Compound; Space group; Functional; Mean Bader basin volume (Tm) [Å³]; Mean Bader basin volume (Os) [Å³]; Mean Bader basin volume (Ga) [Å³]
Ga₁₀Os₃Tm₂; P4/mbm, tetragonal; DFT (r2SCAN); 14.7; 21.2; 15.2